Simulation summary

| Formula | Space group | System | experimental value | Theory | Remark | Result |
|---|---|---|---|---|---|---|
| Ca7Al10 | R-3m | - | - | r2SCAN meta-GGA | - | d_NN(Al–Al) 2.71 Å; distance between the nearest calcium and aluminum atoms 3.09 Å |
| Zn2Ti3O8 | P4332 | V on Zn's site | - | r2SCAN with HSE06 band edges | further charges may be stable | (3+/2+) defect level above the top of the valence band 2.82 eV; (3+/2+) defect level below the bottom of the conduction band 1.59 eV; (2+/+) defect level above the top of the valence band 2.83 eV; (2+/+) defect level below the bottom of the conduction band 1.58 eV |
| V3MoB4 | Pmm2 | - | - | r2SCAN meta-GGA | - | n(V 3d) per atom summed over filled states 3.9; V 3d-band center vs. E_F (occupied states) -2.66 eV; n(Mo 4d) per atom summed over filled states 5.2; Mo 4d-band center vs. E_F (occupied states) -3.72 eV; n(B 2p) per atom summed over filled states 2.6; B 2p-band center vs. E_F (occupied states) -4.86 eV |
| HfGeO4 | I41/a | - | - | Boltzmann equation in r2SCAN | - | wave-like tunneling fraction of the lattice thermal conductivity at 300 K from the Boltzmann transport equation with r2SCAN 2.99 %; ratio of maximum to minimum directional lattice thermal conductivity at 300 K from the Boltzmann transport equation with the r2SCAN functional 1.42; minimum principal component of κ_ph(300 K) from the BTE at the r²SCAN level 9.72 W/(m·K); average frequency-normalised phonon linewidth at 300 K (Boltzmann transport, r2SCAN) 1.08 %; r2SCAN direction-averaged lattice thermal conductivity κ_L at 300 K 12.46 W/(m·K) |
| LaScGa4 | P6/mmm | - | - | DFT (PBEsol) | - | ΔH_f -0.65 eV per atom |
| wurtzite gallium(III) antimonide | P6_3mc | Ga_Sb defect | - | r2SCAN+rVV10 with HSE06 band edges | further charges may be stable | (-/2-) defect level above the top of the valence band 0.10 eV; (-/2-) defect level below the bottom of the conduction band 0.63 eV |
| ZnVO(PO4) | C2/c | - | - | r2SCAN+U | - | density of states effective mass for electrons 3.8 m₀; CB effective density of states at 300 K 1.8e+20 cm^-3; separation between the lowest conduction band and the next one of the same spin 1.16 eV; effective mass (holes) 3.5 m₀; density-of-states mass m_d* for holes 12 m₀; effective density of states in the valence band at 300 K 1.1e+21 cm^-3 |
| AgCu2HS2O10 | C2/m | - | - | r2SCAN+SOC | - | VB spin splitting 0.00 meV; coefficient α of the SOC-induced valence-band spin splitting 0.00 eV Å; spin-splitting energy ΔE (CB) 0.00 meV; CB spin-splitting coefficient α 0.00 eV Å |
| TlSnBr3 | R-3 | - | - | rVV10 | - | frequency of the lowest Γ-point optical mode (negative values denote imaginary frequencies) 22.69 cm-1 |
| Cu3Si (tricopper silicide) | P6_3/mmc | - | Cu3Si (phase not stated): formation enthalpy -13.6 kJ/mol | the RPA on formation and cohesion (on r2SCAN's orbitals) | - | cohesive energy E_coh from ACFDT-RPA 3.58 eV per atom; formation energy E_f at the RPA level -0.02 eV per atom |
| α-AgGaO2 | R-3m | -3% uniaxial strain along [0001], other dimensions held | unstrained AgGaO2 (α, delafossite, R-3m): band gap 2.38 eV | B3LYP | - | calculated band gap 2.67 eV |
| Ag2HfF6 | P-62m | O on F's site, site 3f at 0.23 0 0 | - | HSE06 hybrid DFT | further charges may be stable | (0/-) defect level above the top of the valence band 1.77 eV; (0/-) defect level below the bottom of the conduction band 2.79 eV |